Simulation summary

Sc-Nb-Ru compound Sc5NbRu6 (space group #71)
functional: anisotropic Eliashberg theory in r²SCAN
superconducting temperature by anisotropic Eliashberg theory in r2SCAN, with any correction for spin-orbit coupling: 0.0 K

Zr-Zn compound Zr3Zn (space group #223), spin-orbit: if heavy
functional: anisotropic Eliashberg theory in r²SCAN
superconducting temperature by anisotropic Eliashberg theory in r2SCAN, with any correction for spin-orbit coupling: 6.2 K

SmRuGe (space group P4/nmm)
functional: anisotropic Eliashberg theory in r²SCAN
superconducting temperature by anisotropic Eliashberg theory in r2SCAN, with any correction for spin-orbit coupling: 0.7 K

Zr-Zn-In compound ZrZn2In (space group #123)
functional: anisotropic Eliashberg theory in r²SCAN
superconducting temperature by anisotropic Eliashberg theory in r2SCAN, with any correction for spin-orbit coupling: 0.0 K

ScTi4N5 (space group I4/m), spin-orbit: if heavy
functional: anisotropic Eliashberg theory in r²SCAN
superconducting temperature by anisotropic Eliashberg theory in r2SCAN, with any correction for spin-orbit coupling: 10.3 K